Calculated properties

Formula, Symmetry, System, Theory, "Λ_50 at 300 K (phonon BTE, MLIP) [nm]"
NaLiS, P4/nmm, temperature: 300, Boltzmann equation in PET-MAD (on a structure that the potential relaxed and DFT didn't), 8.1